First-principles data

r2SCAN+U gives ilmenite-type NiTiO3 a Pugh's ratio B/G of 2.18, a speed of longitudinal sound waves of 7.99 km/s, a transverse sound velocity of 4.26 km/s, an average speed of sound of 4.76 km/s, a Debye temperature θD of 656 K and a minimum phonon thermal conductivity of 2.0 W/m-K.
HSE06+D3(BJ) predicts that a niobium-on-platinum substitution (site 1 of 2) in SnPt3Se8 (space group P-3m1) (1 in 9) has a substitution energy of 0.03 eV.
DFT-r2SCAN predicts that the (001) surface of MgSnF4 (space group P-1) (ending in Sn over 2 F) has a surface relaxation Δz of the outer Sn atoms (relative to the slab center, outward positive) of -0.20 Å.
r2SCAN+U+rVV10 predicts that CuBe2Cl6 (space group C2/c) has a hull distance of 47 meV atom⁻¹ and a crystal density of 2.49 g/cm3.
DFT-r2SCAN gives Gd2Pd6Si (space group R-3m) a formation energy of -0.89 eV/atom.
r2SCAN+rVV10 predicts that La2TeS2 (space group P-3m1) (remark: without LO-TO splitting) has a highest optical phonon frequency at Γ of 254 cm⁻¹.
DFT-HSE06 predicts that Li2Ga7 (space group Cm) has a calculated Eg (direct) of 0.89 eV and a calculated SOC-corrected band gap of 0.31 eV.
r2SCAN+rVV10 gives monolayer ZrS2 on Bi(0001) an energy per unit area to separate the interface into unrelaxed slabs of 0.341 J/m^2, an equilibrium interlayer distance deq of 3.08 Å, a work function Φ of the contact of 4.04 eV and a sheet-induced vacuum level shift of 1.21 eV.
DFT-r2SCAN gives tetragonal double perovskite Sr2ZnWO6 an electron Fröhlich coupling constant of 4.15, a binding energy of the electron polaron of 293 meV, an effective mass of the electron polaron of 6.6 mₑ and a mean LO phonon frequency ωLO of 67 meV.
PET-OMAD-S (machine-learned potential) gives LiCo2Ge (space group Fm-3m) a G_VRH of 99.07 GPa, an aggregate Young's modulus Y (VRH) of 247.6 GPa, a c11 of 259.2 GPa, a c12 of 117.6 GPa, a c44 of 124.1 GPa and a ν_VRH of 0.250.
r2SCAN+U gives Cs3MnO3 (space group P-1) a net spin moment of 0.00 μB per atom.
DFT-PBEsol predicts that CoSi (space group C2/m) has a volume of 11.5 Å³ per atom.
MGGAC gives Ba2Ta2O7 (space group C2/m) a conduction-band effective mass of 0.56 mₑ.
DFT-r2SCAN predicts that Mg2AlCr3S8 (space group R-3m) has an avg. Bader charge (Mg) of 1.67 e, an avg. Bader charge (Al) of 2.37 e, an avg. Bader charge (Cr) of 1.44 e and an avg. Bader charge (S) of -1.25 e.
DFT-r2SCAN predicts that Be2Si8C9 (space group P-4m2) has a shear modulus of 207 GPa and a Young's modulus of elasticity of 475 GPa.
DFT-r2SCAN gives Sc3AgC (space group R-3c) an interband ε2 at 3 eV of 11 and an interband ε2 at 5 eV of 7.8.